First-principles data

According to HSE06, Mg5S4Te in R3m has a formation enthalpy of -1.43 eV/atom.
According to r2SCAN, F4Hg2Pu in C2/m has a formation enthalpy of -2.66 eV/atom.
At the SCAN+rVV10 level, H2INa in P2_1/m shows a formation enthalpy of -0.79 eV/atom.
According to BEEF-vdW, with its ensemble's spread, rock-salt RbI in Fm-3m has a formation enthalpy of -1.58 eV/atom. When RbI (Fm-3m) is measured, the formation enthalpy is -328 kJ/mol (298 K).
According to revPBE+D3, BiIO4 in Pca2_1 has a formation enthalpy of -0.75 eV/atom.
At the r²SCAN+rVV10 level, Cl6LiRb2Rh in P-3m1 shows a formation enthalpy of -1.78 eV/atom.
At the r2SCAN level, Cs5Sr in Cmmm shows a formation enthalpy of 0.07 eV/atom.
According to HSE06, MoNiTi2 in P4/mmm has a formation enthalpy of -0.24 eV/atom.
According to r²SCAN+rVV10, Ni11Ge2Te4 in P4mm has a formation enthalpy of -0.22 eV/atom.
According to r2SCAN, B8Ba4O19Te in Cc has a formation enthalpy of -2.71 eV/atom.
According to r2SCAN, Al2BaO8Si2 in C2/c has a formation enthalpy of -3.28 eV/atom. Experiment gives Al2BaO8Si2 (phase not stated) a formation enthalpy of -3.3661 eV/atom (298 K).
At the r²SCAN+rVV10 level, Bi5Er8Pb3Te24 in Cm shows a formation enthalpy of -0.93 eV/atom.
At the r²SCAN-L level, ZrNi2Si2 in I4/mmm (remark: doubtful: it includes the strain energy of another functional's geometry) shows a formation enthalpy of -0.76 eV/atom.
At the PET-MAD-S 1.6 (machine-learned potential) level, CN3Nb2V2 in P3m1 shows a formation enthalpy of -0.97 eV/atom.
At the r2SCAN level, o-B12C2Mg shows a formation enthalpy of -0.19 eV/atom.
At the r²SCAN+rVV10 level, LuBiO4 in Cmmm shows a formation enthalpy of -2.22 eV/atom.
According to r²SCAN+rVV10, Br6KRbRu in C2 has a formation enthalpy of -1.03 eV/atom.
At the r2SCAN level, InSnZn in P-1 shows a formation enthalpy of 0.10 eV/atom.
According to r2SCAN, Fe3V2Zn in P4/mmm has a formation enthalpy of -0.01 eV/atom.
According to r²SCAN+rVV10, C2H2F3NO in P2_12_12_1 has a formation enthalpy of -1.13 eV/atom.
According to r²SCAN+D3(BJ)-ATM, Hg6S2TeSe3 in P1 has a formation enthalpy of -0.23 eV/atom.
At the PBEsol level, Cu3Ga2Hf2Ni in P3m1 shows a formation enthalpy of -0.40 eV/atom.
At the r2SCAN level, Ge2Pt in Pnnm shows a formation enthalpy of -0.32 eV/atom.
At the HSEsol level, TlBa6Bi5Cl30 in P-1 shows a formation enthalpy of -1.72 eV/atom.
According to r2SCAN, LiNiNpS3 in P2_1/m has a formation enthalpy of -1.38 eV/atom.
According to rev-vdW-DF2, CsS2Tm in R-3m has a formation enthalpy of -1.96 eV/atom.
According to r²SCAN+SOC, Ga2In2P3Sb in Amm2 has a formation enthalpy of -0.32 eV/atom.
According to N12, Zr3TiSe8 in Immm (remark: doubtful: it includes the strain energy of another functional's geometry) has a formation enthalpy of -1.02 eV/atom.
According to r2SCAN, GaIr4Ti5 in P4/mmm has a formation enthalpy of -0.78 eV/atom.
At the r2SCAN level, ScPd2Si2 in I4/mmm shows a formation enthalpy of -0.84 eV/atom.
At the r2SCAN level, CrTa3S6 in P6322 shows a formation enthalpy of -1.26 eV/atom.
At the r2SCAN level, Hf5NbRh4 in P4/mmm shows a formation enthalpy of -0.72 eV/atom.